Simulation summary

YPt₅As (space group P4/mmm, tetragonal) was studied in MACE-MPA-0 (machine-learned potential) (remark: without LO-TO splitting), where its highest zone-center phonon frequency equals 205 cm-1.
lithium aluminum telluride (LiAlTe₂) (space group I4̄2d, tetragonal) was studied in rSCAN, where its mean electron effective mass equals 0.38 m_e.
Within r²SCAN, ThNi (space group Pnma) is found to have a nearest neighbours (Ni–Ni) of 2.71 Å and a nearest neighbours (Th–Ni) of 2.88 Å.
LaYRu₂Co₂B₄ (space group C222, orthorhombic) (+1.5% [100] uniaxial strain) was studied in PBEsol (remark: without LO-TO splitting), where its highest zone-center phonon frequency equals 717 cm-1.
Within r²SCAN, CrFeRh2 (space group I-4m2) is found to have a plasma frequency of 3.84 eV, a rms Fermi velocity of 2.86 ×10⁵ m/s, a resistivity times mean free path of 11.1 ×10⁻¹⁶ Ω m², a lowest plasma frequency of 3.40 eV, a highest plasma frequency of 4.60 eV and a resistivity times mean free path along best axis of 8.79 ×10⁻¹⁶ Ω m².
Within r²SCAN, GaN(0001̄) covered by LaPt₅ is found to have an interface energy of 1.30 J/m².
The tungsten interstitial in cubic scandia (space group Ia3̄, cubic) was studied in DD-RSH-CAM (remark: further charges may be stable), where its emission width at 300 K (hole capture at charge +2) equals 0.64 eV.
CdS(0001̄) covered by K was studied in r²SCAN, where its interface energy equals -1.93 J/m².
Within r2SCAN shifted to the HSE06 gap, BaTbNpO₆ (space group P3̄1c, trigonal) is found to have a refractive index at long wavelengths of 1.96, an electronic permittivity of 3.85, a refractive index at 589 nm of 2.02, a birefringence at long wavelengths of 0.125, a birefringence at 589 nm of 0.140 and a Abbe number of 20.
SrPbGeO₄ (space group P2₁2₁2₁, orthorhombic) was studied in r²SCAN (remark: signs depend on the cell's orientation), where its Pockels coefficient (r63) equals 1.80 pm/V, its Pockels coefficient (r41) equals 0.99 pm/V and its Pockels coefficient (r52) equals -0.45 pm/V.
Within r²SCAN, Cu₅GaAl₂ (space group I4/mmm, tetragonal) is found to have a states at the Fermi level of 0.21 per eV per atom.
Within r2SCAN+U, KCuPO4 (space group P21) is found to have a mean Bader basin volume (K) of 19.9 Å³, a mean Bader basin volume (Cu) of 11.6 Å³, a mean Bader basin volume (P) of 2.8 Å³ and a mean Bader basin volume (O) of 16.0 Å³.
When ICl (P21/c) is measured, the formation enthalpy is -35 kJ/mol (monoclinic). iodine monochloride (ICl) (space group P2₁/c, monoclinic) (r2SCAN+rVV10 optimized structure) was studied in RPA, where its formation energy equals -0.16 eV/atom.
Rb₆MgCl₈ (space group Fm3̄m, cubic) was studied in r2SCAN+rVV10, where its energy above hull equals 39 meV/atom, its cohesive energy equals 3.41 eV/atom and its density equals 2.58 g/cm³.
Within r2SCAN+rVV10, C₁₃H₂₂O₃ (space group P2₁, monoclinic) is found to have a volume of 7.3 Å³/atom.
Within r2SCAN+rVV10, C₂₀H₁₈N₂O₈ (space group P1̄, triclinic) is found to have a formation energy of -0.35 eV/atom.
Within r²SCAN, BaMg₃Ag (space group P6₃/mmc, hexagonal) is found to have a unscreened plasma energy of free electrons of 3.89 eV, a least unscreened plasma energy over polarisations of 3.72 eV, a lowest plasmon of 8.84 eV, a plasmonic quality −ε1/ε2 at 633 nm of 0.53, a sunlight absorbed by an opaque piece of 35 % and a daylight through a 10 nm film of 34 %.
Within r2SCAN+rVV10, the P3̄m1 CaMg₂N₂(0001)/Fd3̄m Ge(111) interface is found to have a work of separation of 1.48 J/m², a shortest distance across of 1.90 Å and an interface dipole of -2.62 eV.
K₄SeS₅ (space group Cm, monoclinic) was studied in PET-MAD-S 1.6 (machine-learned potential), where its lowest optical phonon at the zone centre (negative if imaginary) equals 63.98 cm⁻¹.
Within SevenNet-l3i5 (machine-learned potential), InGe₂Sb (space group I4̄2d, tetragonal) is found to have a bulk modulus of 46 GPa.
A substitutional phosphorus impurity at the carbon site in magnesium sesquicarbide (Mg₂C₃) (space group C2/m, monoclinic) (Wyckoff site 4i, x = 0.2, y = 0, z = 0.24) was studied in r2SCAN with HSE06 band edges (remark: further charges may be stable), where its transition level above valence band (+1/-1) equals 1.29 eV and its transition level below conduction band (+1/-1) equals 1.01 eV.
Pd₂SnSe₃ (space group P3̄m1, trigonal) was studied in r²SCAN, where its resistivity times mean free path along worst axis equals 21.1 ×10⁻¹⁶ Ω m².
aurivilliusite (Hg₂OI) (at 300 kelvin) was studied in r2SCAN+rVV10, where its lattice thermal conductivity equals 0.73 W/(m K), its isotopically pure lattice thermal conductivity equals 0.73 W/(m K), its lattice thermal conductivity in 100 nm grains equals 0.68 W/(m K), its lattice thermal diffusivity equals 0.48 mm²/s, its isochoric heat capacity equals 1.52 MJ/(m³ K) and its heat capacity weighted anharmonic linewidth percent of frequency equals 5.0.
Within r2SCAN+U+rVV10 and HSE06, MoN₂F₅ (space group Immm, orthorhombic) is found to have a highest polar longitudinal frequency of 770 cm-1.